Calculated properties

- LiGd<sub>5</sub>Te<sub>8</sub> in I-4: PBE+U unit cell volume (28 atoms) 831.0 Å³
- KMgH<sub>3</sub> in Pm-3m: DFT-HSE06 unit cell volume 64.00 Å³, number of atoms in the cell 5, volume per atom 12.80 Å³
- Zn3Mn2O5 in Cmc21: DFT-r2SCAN unit cell volume 491.2 Å³, number of formula units Z 4
- Ca<sub>2</sub>HgNBi in P4/mmm: DFT-r2SCAN unit cell volume 111.9 Å³, number of formula units Z 1
- LaOsSi<sub>3</sub> in I4mm: DFT-r2SCAN unit cell volume (10 atoms) 183.6 Å³, volume per atom 18.36 Å³
- TiNb3C2 in P3m1: DFT (LDA) unit cell volume 79.69 Å³, number of formula units Z 1
- Ag<sub>8</sub>ZnAl<sub>7</sub>O<sub>16</sub> in R-3m: DFT-r2SCAN unit cell volume (hexagonal axes, 96 atoms) 1069 Å³
- Pt<sub>3</sub>Ir<sub>2</sub>PdNi<sub>6</sub> in Pmm2: DFT-HSE06 (remark: doubtful: the cell isn't fully relaxed) unit cell volume (12 atoms) 160.0 Å³
- BaHgSn in P-6m2: DFT-HSE06 unit cell volume (Z = 1) 103.9 Å³
- trirutile-type Bi<sub>2</sub>MgO<sub>6</sub>: DFT-r2SCAN unit cell volume (18 atoms) 229.0 Å³
- Ca2Bi2Se5 in P-3m1: DFT (LDA) unit cell volume 235.7 Å³, number of formula units Z 1, volume per atom 26.19 Å³
- SrRuHgH<sub>6</sub> in R3m: DFT-PBEsol unit cell volume (hexagonal axes) 296.8 Å³, number of formula units Z 3
- Ag<sub>2</sub>InGaSe<sub>4</sub> in I-42m: DFT-r2SCAN unit cell volume 421.9 Å³, number of formula units Z 2
- HfZrVN<sub>3</sub> in P3m1: DFT (LDA) (remark: doubtful) unit cell volume 62.24 Å³, number of atoms in the cell 6, volume per atom 10.37 Å³
- Sc<sub>2</sub>Ge<sub>3</sub> in Immm: DFT-r2SCAN unit cell volume (Z = 2) 188.9 Å³
- MnFeNi in I4mm: MEAM (force field) unit cell volume (Z = 2) 70.64 Å³
- Ru4PrP12 in Im-3: MS2 unit cell volume 522.2 Å³, number of atoms in the cell 34, volume per atom 15.36 Å³
- WTiO<sub>4</sub> in Pmn2<sub>1</sub>: MACE-MPA-0 (machine-learned potential) (remark: doubtful: it relaxed to a cell whose proportions differ from the given one's by over 8%) unit cell volume 139.1 Å³, number of formula units Z 2
- Bi2Hg5Si4F36 in P-3m1: HSE06+D3 unit cell volume 660.8 Å³, number of formula units Z 1, volume per atom 14.06 Å³
- HgTa2O6 in P42/mnm: DFT-r2SCAN unit cell volume 230.8 Å³, number of atoms in the cell 18
- hcp Au in P63/mmc: DFT (LDA) unit cell volume 33.34 Å³, number of atoms in the cell 2, volume per atom 16.67 Å³
- Al<sub>2</sub>Ga<sub>4</sub>As<sub>3</sub>Sb<sub>3</sub> in P3m1: DFT (LDA) unit cell volume (12 atoms) 301.2 Å³
- Pd<sub>2</sub>CuSn in Pmmn: DFT-r2SCAN unit cell volume 122.8 Å³, number of formula units Z 2
- Si<sub>2</sub>N<sub>2</sub>IBr in Pc: r2SCAN+rVV10 unit cell volume (12 atoms) 241.2 Å³